DFT results

Cr3Si (trichromium silicide) in Fm-3m by PBEsol -> unit cell volume (Z = 4) 179.5 Å³
IrPdMg2 in Fm-3m by r2SCAN+rVV10 -> unit cell volume (16 atoms) 238.9 Å³, volume per atom 14.93 Å³
Ga7P2As2Sb3 in R3m by PBEsol -> unit cell volume (hexagonal axes) 1024 Å³, number of formula units Z 3
InSb3Se6 in P21/m by PBEsol -> unit cell volume (20 atoms) 536.8 Å³
MgHgS2 in P-4m2 by r2SCAN+rVV10 -> unit cell volume 95.80 Å³, number of atoms in the cell 4
BaSr2Sc4O9 in R-3m by MACE-MPA-0 (machine-learned potential) -> unit cell volume (hexagonal axes) 693.1 Å³, number of atoms in the cell 48
Ir3Cu2 in R-3m by r2SCAN -> unit cell volume (hexagonal axes, 15 atoms) 201.2 Å³, volume per atom 13.41 Å³
BaIrP in P213 by PBE -> unit cell volume (12 atoms) 278.2 Å³